According to DFT-r2SCAN, MnFe2Pt [#139] (remark: metallic, and in good metals electrons carry most of the heat) has a B/G of 1.92, a compressional wave velocity of 4.91 km/s, a shear wave velocity of 2.72 km/s, an average elastic wave velocity vm of 3.03 km/s, a Debye temperature TD of 380 K and a minimum lattice thermal conductivity κ_min of 1.0 W m⁻¹ K⁻¹.
At the DFT-PBEsol level, RbLiWO4 [#173] shows a me* of 0.62 m_e.
According to DFT-r2SCAN, Sc4FeCo [#123] has a λ at the reflectance dip of 410 nm and a reflectance at the dip of 42 %.
At the DFT-r2SCAN level, silicon dissolved at low concentration in ErCu4Al8 [#139] (remark: it replaces Al) shows a solution energy at the solubility limit of 0.97 eV and a change in volume on solute incorporation of -1.8 Å³ per solute atom.
According to r²SCAN+rVV10, Rb3HgGe2Br9 [#164] has a Ge–Br nearest-neighbor distance of 2.71 Å, a Hg–Br nearest-neighbor distance of 2.78 Å and a Rb–Br nearest-neighbor distance of 3.86 Å.
According to DFT-PBEsol, GeSi9 [#44] has an E_form of 0.0 eV per atom.
At the MACE-MPA-0+D3(BJ) (machine-learned potential) level, Hf2ZrTiO8 [#35] shows a volume per atom of 12 Å³/atom.
At the DFT-r2SCAN level, Pd5AuIn6 [#65] shows a Fermi-level density of states of 0.31 per eV per atom.
According to DFT-r2SCAN, SrMgIn [#129] has an average Bader volume of Sr of 23.9 Å³, an average Bader volume of Mg of 10.5 Å³ and an average Bader volume of In of 59.1 Å³.
At the DFT-r2SCAN level, TiSe2 [#61] shows a lowest optical-branch frequency at the BZ center (negative for an imaginary mode) of 57.56 cm-1.
At the DFT-r2SCAN level, Ca2AgAu4Sn3 [#115] shows a bare Drude plasma energy of 4.98 eV, a minimum unscreened ħω_p over polarizations of 4.50 eV, a lowest plasmon energy of 10.54 eV, a plasmonic quality factor −ε1/ε2 at 633 nm of 0.29, a solar absorptance αs (opaque) of 37 % and a T_lum (film thickness 10 nm) of 27 %.
At the DFT-HSE06 level, Fr2GdF6 [#189] shows a calculated band gap in one spin channel of 8.52 eV.
At the r²SCAN+rVV10 level, BaSrTe4 [P4/nbm] (at 300 K) shows a Λ_median of heat-carrying phonons of 16 nm, a median vg (heat carriers) of 1.7 km/s and a median τ of heat-carrying phonons of 8.8 ps.
At the DFT-r2SCAN level, Mg2Zr3Au3 [#193] shows a Mg-site Vzz of 0.13 ×10²¹ V/m², a η of the EFG at Mg of 0.00, a magnitude of the Mg quadrupole coupling constant of 0.618 MHz, a Mg NQR frequency ν_NQR (highest line) of 0.185 MHz, a Zr-site Vzz of -4.39 ×10²¹ V/m² and a η of the EFG at Zr of 0.25.
According to DFT-r2SCAN, Zr4Fe4Ge7 [#139] has an E_form of -0.5 eV per atom.
At the DFT-PBEsol level, Mg2CdHgZnSe5 [Cm] shows a me* of 0.10 m_e.
According to DFT-r2SCAN, NiRh2Pd2 [#164] has an imaginary part of the interband dielectric function at 3 eV of 14 and an imaginary part of the interband dielectric function at 5 eV of 4.9.
According to r²SCAN+rVV10, SnBrCl [#62] has an energy above the ground-state hull of 0.0 meV per atom, a cohesive energy of 3.12 eV per atom, a ρ of 4.56 g/cm3 and a spin-orbit-corrected formation energy per atom of -1.027 eV per atom.
According to DFT-r2SCAN, Zr5Pb3Ge [#193] has a Pb-site Vzz of -21.9 ×10²¹ V/m², a η of the EFG at Pb of 0.76, a Ge-site Vzz of 10.5 ×10²¹ V/m², a η of the EFG at Ge of 0.00, a magnitude of the Ge quadrupole coupling constant of 49.9 MHz and a Ge NQR frequency ν_NQR (highest line) of 8.32 MHz.
According to DFT-r2SCAN, SrPdCuZn [#160] has a Re εr at 633 nm wavelength of -6.3 and an absorptive part ε2 of the complex permittivity for 633 nm light of 4.9.
At the r²SCAN+rVV10 level, C20H10CoN12 [#2] shows an elastic constant C45 of 2.5 GPa, an elastic constant C46 of -4.3 GPa and an elastic constant C56 of -3.1 GPa.
According to r²SCAN and r²SCAN+rVV10, MgGa2TeSe3 [#1] (remark: signs depend on the cell's orientation) has a 41 component of the linear electro-optic tensor r of -3.68 pm/V, a 52 component of the linear electro-optic tensor r of -3.57 pm/V, a 63 component of the linear electro-optic tensor r of -3.34 pm/V, a 23 component of the linear electro-optic tensor r of -1.26 pm/V, a 11 component of the linear electro-optic tensor r of -1.25 pm/V and a 53 component of the linear electro-optic tensor r of -1.02 pm/V.
At the r²SCAN+rVV10 level, non-crystalline silicon-arsenic-tellurium (36 at.% Si, 24 at.% As and 40 at.% Te) (remark: a learned potential made the glass) shows a mass density of 4.28 g/cm3.
At the r²SCAN and r²SCAN+rVV10 level, BaAgScTe3 [#11] shows a static dielectric constant of 17.